Simulation summary

Formula; Space group; Case; Method; Median mean free path Λ of thermal energy carriers [nm]; Median velocity of the phonons responsible for heat conduction [km s⁻¹]; κ-weighted median phonon relaxation time [ps]
monoclinic Na4B2O5; C2/c; temp. 300 K; r²SCAN; 8.9; 3.0; 2.5
Ta2PdSe2S4; C2/m; at 600 K; r²SCAN+rVV10; 54; 2.8; 17